Simulation summary

HSE06 run on tetragonal TiVC [I-4m2], neutral v_C center (next to 2 Ti and 4 V), 30-atom host supercell (remark: doubtful: the average over energy may be far from the value at the Fermi level itself, and can even change the other way) finished: density of states within about 0.4 eV of the Fermi level = 0.433 states/eV per atom
HSE06 run on tetragonal NbNiSi2 [P4/nmm], neutral V_Si center (8-fold site), 32-atom host supercell finished: density of states within about 0.4 eV of the Fermi level = 0.279 states/eV per atom, spin polarisation near the Fermi level = -8.44 %, largest spin moment on one atom = 0.609 μB
optB86b-vdW run on triclinic Ba2MnNiAs2N [P1], moments aligned in the same direction finished: density of states within about 0.4 eV of the Fermi level = 0.499 states/eV per atom, spin polarisation near the Fermi level = 7.35 %, largest spin moment on one atom = 1.527 μB
PBEsol run on tetragonal SrRuIrGa2 [I-4m2] (remark: doubtful: the average over energy may be far from the value at the Fermi level itself, and can even change the other way) finished: density of states within about 0.4 eV of the Fermi level = 0.727 states/eV per atom
TM run on cubic Lu3TlC [Pm-3m], Si_C center, sublattice concentration 1/8 (remark: doubtful) finished: density of states within about 0.4 eV of the Fermi level = 0.299 states/eV per atom
PBEsol run on trigonal Mg6Ag2Ga [P-3m1], neutral Ga_Ag center, 36-atom host supercell finished: density of states within about 0.4 eV of the Fermi level = 0.314 states/eV per atom
r2SCAN run on tetragonal Re3Pt12Cu [P4/mmm], shear strain of +1.5% between the [001] and [100] directions finished: density of states within about 0.4 eV of the Fermi level = 1.103 states/eV per atom, energy relative to the unstrained cell = 1.313 meV/atom, shear stress = 1.890 GPa
r2SCAN run on orthorhombic Hf6Nb2CrIn3 [Cmmm] finished: density of states within about 0.4 eV of the Fermi level = 0.796 states/eV per atom, highest zone-centre vibration of the computed cell = 207.6 cm⁻¹, energy of mixing from Hf2CrIn and Hf2NbIn in the P4/mmm structure = 15.21 meV/atom